Calculations on tetragonal Al₂Co₃Ta in P4/mmm with TM yield a unit cell volume of 72.36 Å³ and a number of formula units Z of 1. Calculations on AuCoTe2 in P63/mmc with PBEsol yield a unit cell volume of 186.7 Å³ and a number of formula units Z of 2. Calculations on orthorhombic InMgSr₃ in Cmcm with PBEsol yield a unit cell volume of 735.7 Å³, a number of atoms in the cell of 20 and a volume per atom of 36.79 Å³. With r2SCAN, we obtain for monoclinic Zn₂NH₂F₃ in C2 a unit cell volume of 183.5 Å³ and a number of atoms in the cell of 16. Calculations on orthorhombic NiPdSi₂ in Pmn2₁ with MACE-MPA-0 (machine-learned potential) yield a unit cell volume of 107.9 Å³ and a number of atoms in the cell of 8. With PET-MAD-S 1.6 (machine-learned potential), we obtain for Cs2Pd2PtS4 in Fmmm a unit cell volume of 979.4 Å³ and a number of atoms in the cell of 36. With PBEsol, we obtain for tetragonal Co₂Zr₂GeSb in I4̄2d a unit cell volume of 417.4 Å³, a number of atoms in the cell of 24 and a volume per atom of 17.39 Å³. With PBEsol, we obtain for trigonal Cd₆SSe₃Te₂ in P3m1 a unit cell volume (12 atoms) of 354.6 Å³. Calculations on thiospinel Co₃S₄ with PBEsol yield a unit cell volume (Z = 8) of 765.7 Å³. Calculations on B2 AlCo in Pm3̄m with r2SCAN yield a unit cell volume of 22.76 Å³ and a number of formula units Z of 1. With r2SCAN, we obtain for tetragonal PdCs₂H₂ in I4/mmm a unit cell volume (10 atoms) of 270.9 Å³. With vdW-DF3-opt1, we obtain for rhombohedral Pb₂Te₃ in R3̄m a unit cell volume (hexagonal axes, 15 atoms) of 499.0 Å³ and a volume per atom of 33.27 Å³.